{"formula": "Fr2SnPoS2", "sg": "C2/m", "xc": "r²SCAN+rVV10", "energy above hull [meV/atom]": 11, "density [g/cm³]": 5.66, "formation energy with spin-orbit coupling [eV/atom]": -0.952}
{"formula": "AgSbS2", "sg": "P2/c", "lab value": "AgSbS2 (miargyrite, C2/c): density 5.29 g/cm³ (X-ray density from unit cell); AgSbS2 (phase not stated): formation enthalpy -103 kJ/mol, or -0.267 eV/atom (298 K, EMF)", "xc": "r²SCAN", "energy above hull [meV/atom]": 32, "cohesive energy [eV/atom]": 3.06, "density [g/cm³]": 5.45, "formation energy with spin-orbit coupling [eV/atom]": -0.225}
{"formula": "Fe2SiS4", "sg": "Pnma", "xc": "r²SCAN", "energy above hull [meV/atom]": 37, "cohesive energy [eV/atom]": 4.29, "density [g/cm³]": 3.49}
{"formula": "Cs2K3CuSb2", "sg": "R-3m", "xc": "r²SCAN+rVV10", "energy above hull [meV/atom]": 24, "cohesive energy [eV/atom]": 2.26, "density [g/cm³]": 3.80, "formation energy with spin-orbit coupling [eV/atom]": -0.500}